{"compound": "ErPdAs₂", "space_group": "P4/nmm, #129", "method": "HISS", "remark": "not the ground state", "total moment μ_tot [μB per formula unit]": 2.38}
{"compound": "CsAuTe", "space_group": "Pmma", "method": "r2SCAN+rVV10", "net magnetic moment [μB per formula unit]": 0.00}